{"formula": "Ga2SbAs", "sg": "P3m1, trigonal", "case": "(3,3) superlattice", "xc": "PBEsol", "mean lattice thermal conductivity at 300 K [W/(m K)]": 15.44, "lattice thermal conductivity across the c axis at 300 K [W/(m K)]": 17.56, "lattice thermal conductivity along the c axis at 300 K [W/(m K)]": 11.21, "mean lattice thermal conductivity at 300 K with a single isotope of each element [W/(m K)]": 15.70}
{"formula": "HfZr5N6", "sg": "P-6m2, hexagonal", "case": "neutral Zr-site vacancy (site 3 of 3), 48-atom cell, μ_i = μ_i(pure element)", "xc": "PBEsol", "remark": "doubtful", "formation energy [eV]": 4.7}
{"formula": "MnRhSn", "sg": "P63/mmc", "xc": "r2SCAN", "nearest neighbours (Rh–Sn) [Å]": 2.61, "nearest neighbours (Mn–Mn) [Å]": 2.81}
{"formula": "Zr3GeO8 (101) surface", "sg": "I-42m, tetragonal", "case": "terminated by O over Zr", "xc": "r2SCAN", "mean surface energy [J/m²]": 1.67, "filled surface states above valence top [eV]": 0.15, "empty surface states below conduction bottom [eV]": 0.38, "mean tensile surface stress averaged over directions [N/m]": 1.9}
{"formula": "ZrSe3", "sg": "P21/m", "case": "N on Se's site, site 2e at 0.61 0.25 0.83, in the growth that favours it most", "xc": "r2SCAN+rVV10 with HSE06 band edges", "formation energy with Fermi level at valence band top (charge +1) [eV]": 2.84, "formation energy with Fermi level at valence band top (charge 0) [eV]": 2.77, "formation energy with Fermi level at valence band top (charge -1) [eV]": 3.17}
{"formula": "Mg2CrTa2O8", "sg": "P-1, triclinic", "xc": "r2SCAN+U", "field gradient Vzz (Cr) [×10²¹ V/m²]": -4.58, "field gradient's asymmetry (Cr)": 0.25, "quadrupole coupling size (Cr) [MHz]": 16.6, "highest NQR line (Cr) [MHz]": 8.39}
{"formula": "ScTa2NbC4", "sg": "P2/m, monoclinic", "xc": "r2SCAN", "states at the Fermi level per eV per atom of its element (Sc 3d)": 0.20, "states at the Fermi level per eV per atom of its element (Ta 5d)": 0.37, "states at the Fermi level per eV per atom of its element (Nb 4d)": 0.55, "states at the Fermi level per eV per atom of its element (C 2p)": 0.15}
{"formula": "Ba2Ag2In", "sg": "C2/m", "xc": "r2SCAN", "nearest neighbours (Ag–Ag) [Å]": 2.83, "nearest neighbours (Ag–In) [Å]": 2.89, "nearest neighbours (Ba–Ag) [Å]": 3.39}